DFT results

When Er<sub>2</sub>NiAs<sub>2</sub> (P6<sub>3</sub>/mmc) is calculated with hybrid DFT (HSE06), the intrinsic carrier density at room temperature is 6.5e+20 cm⁻³, the intrinsic carrier density at 600 K is 7.1e+20 cm⁻³ and the intrinsic carrier density at 900 K is 7.9e+20 cm⁻³.
When Sr<sub>3</sub>In<sub>2</sub>P<sub>4</sub> (Pnnm) is calculated with HSE06 + SOC, the intrinsic carrier density at 900 K is 1.1e+16 cm⁻³.
When AgCdGaTe3 (Cm) is calculated with HSE06 + SOC, the intrinsic carrier density at room temperature is 1.4e+13 cm⁻³, the intrinsic carrier density at 600 K is 2.2e+16 cm⁻³ and the intrinsic carrier density at 900 K is 4.1e+17 cm⁻³.
When Cu<sub>2</sub>MgSn<sub>3</sub>S<sub>8</sub> (R-3m) is calculated with r²SCAN + SOC (remark: The undoped crystal's own electrons and holes change the coefficient by 10 μV/K or more up to 10¹⁸ per cm³ at 600 K and up to 10¹⁹ at 900 K, and the second set's often at heavier doping and lower temperature too. Those values, of which some even have their sign reversed, hang on the gap, and on giving electrons and holes the same relaxation time. r2SCAN usually makes a gap too narrow. HSE06 gives these bands a gap of 1.40 eV), the intrinsic carrier density at 600 K is 1e+17 cm⁻³ and the intrinsic carrier density at 900 K is 2.8e+18 cm⁻³.
We ran r²SCAN + SOC on Ba<sub>3</sub>Sb<sub>2</sub>O (Pbam) (remark: The undoped crystal's own electrons and holes change the coefficient by 10 μV/K or more up to 10¹⁸ per cm³ at 600 K and up to 10¹⁹ at 900 K, and the second set's often at heavier doping and lower temperature too. Those values, of which some even have their sign reversed, hang on the gap, and on giving electrons and holes the same relaxation time. r2SCAN usually makes a gap too narrow. HSE06 gives these bands a gap of 0.90 eV) and found that its intrinsic carrier density at room temperature is 2.2e+14 cm⁻³, its intrinsic carrier density at 600 K is 3.7e+17 cm⁻³ and its intrinsic carrier density at 900 K is 6.1e+18 cm⁻³.
When Ag<sub>4</sub>TeO<sub>5</sub> (I4/m) is calculated with HSE06 + SOC, the intrinsic carrier density at 600 K is 4.4e+16 cm⁻³ and the intrinsic carrier density at 900 K is 1.4e+18 cm⁻³.
When AgInSeS (I2<sub>1</sub>2<sub>1</sub>2<sub>1</sub>) is calculated with r²SCAN + SOC (remark: The undoped crystal's own electrons and holes change the coefficient by 10 μV/K or more up to 10¹⁸ per cm³ at 600 K and up to 10¹⁹ at 900 K, and the second set's often at heavier doping and lower temperature too. Those values, of which some even have their sign reversed, hang on the gap, and on giving electrons and holes the same relaxation time. r2SCAN usually makes a gap too narrow. HSE06 gives these bands a gap of 1.23 eV), the intrinsic carrier density at 600 K is 3.1e+16 cm⁻³ and the intrinsic carrier density at 900 K is 5.9e+17 cm⁻³.
When AgRhSe2 (R-3m) is calculated with r²SCAN + SOC (remark: The undoped crystal's own electrons and holes change the coefficient by 10 μV/K or more up to 10¹⁸ per cm³ at 300 K, up to 10²⁰ at 600 K and up to 10²⁰ at 900 K, and the second set's often at heavier doping and lower temperature too. Those values, of which some even have their sign reversed, hang on the gap, and on giving electrons and holes the same relaxation time. r2SCAN usually makes a gap too narrow. HSE06 gives these bands a gap of 0.70 eV), the intrinsic carrier density at room temperature is 9.6e+16 cm⁻³, the intrinsic carrier density at 600 K is 6e+18 cm⁻³ and the intrinsic carrier density at 900 K is 3.1e+19 cm⁻³.
When Pd<sub>3</sub>Bi<sub>2</sub>S<sub>2</sub> (C2/m) is calculated with r²SCAN + SOC (remark: The undoped crystal's own electrons and holes change the coefficient by 10 μV/K or more up to 10²¹ per cm³ at 300 K, up to 10²¹ at 600 K and up to 10²¹ at 900 K, and the second set's often at heavier doping and lower temperature too. Those values, of which some even have their sign reversed, hang on the overlap, and on giving electrons and holes the same relaxation time. r2SCAN can close a real gap. HSE06 gives these bands no gap), the intrinsic carrier density at room temperature is 1.5e+21 cm⁻³, the intrinsic carrier density at 600 K is 1.6e+21 cm⁻³ and the intrinsic carrier density at 900 K is 1.7e+21 cm⁻³.
We ran HSE06 + SOC on RbBiS2 (R-3m) and found that its intrinsic carrier density at 900 K is 2.6e+16 cm⁻³.
We ran HSE06 + SOC on Cu<sub>2</sub>ZrSeS<sub>2</sub> (C2/m) and found that its intrinsic carrier density at 600 K is 4e+14 cm⁻³ and its intrinsic carrier density at 900 K is 4.7e+16 cm⁻³.
When pilsenite (Bi<sub>4</sub>Te<sub>3</sub>) is calculated with r²SCAN + SOC (remark: The undoped crystal's own electrons and holes change the coefficient by 10 μV/K or more up to 10¹⁹ per cm³ at 300 K, up to 10²⁰ at 600 K and up to 10²⁰ at 900 K, and the second set's often at heavier doping and lower temperature too. Those values, of which some even have their sign reversed, hang on the overlap, and on giving electrons and holes the same relaxation time. r2SCAN can close a real gap), the intrinsic carrier density at room temperature is 1.4e+19 cm⁻³, the intrinsic carrier density at 600 K is 4.3e+19 cm⁻³ and the intrinsic carrier density at 900 K is 1.1e+20 cm⁻³.
We ran hybrid DFT (HSE06) on NdZnSbO (P4/nmm) and found that its intrinsic carrier density at 600 K is 1.9e+16 cm⁻³ and its intrinsic carrier density at 900 K is 5.6e+17 cm⁻³.